Simulation summary

formula, symmetry, theory, remark, result
tetragonal Cs3Pt2Hg7, "I4/mmm, tetragonal", r2SCAN+rVV10, -, total magnetic moment per formula unit 0.00 μ_B
LaThCo4B4, F222, r²SCAN, -, net magnetisation 0.00 μB per formula unit
orthorhombic NaLaRhH6, "Pmmm, orthorhombic", GGA-PBEsol, -, total magnetic moment 0.00 μB per formula unit
Hf3Sb, Pm-3n, r²SCAN, -, net moment per formula unit 0.00 μB
orthorhombic TaVNi, "Amm2, orthorhombic", GGA-PBE, -, magnetic moment per formula unit 0.00 μB
rhombohedral Sr3Sc4O9, "R3, rhombohedral", HSEsol, -, total magnetic moment per formula unit 0.00 μB
orthorhombic Fe2Co, "Cmcm, orthorhombic", r²SCAN, -, magnetic moment 7.4 μB/formula unit
Ba2HfNbTe6, P1, r²SCAN, -, net moment per formula unit 0.00 μB
monoclinic Mn2(CO3)(SeO3), "Pc, monoclinic", r2SCAN+U, -, magnetic moment 0.00 μB per formula unit
Mg2BN2Br, C2/c, HSE, -, magnetic moment per formula unit 0.00 μB
Co4Pt3Mn2, C2/m, r²SCAN, doubtful: it relaxed to a cell whose proportions differ from the given one's by over 8%; another spin order may be lower, net moment 16.34 μB/formula unit
orthorhombic YOBr, "Pmmn, orthorhombic", r²SCAN, -, magnetic moment 0.00 μB per formula unit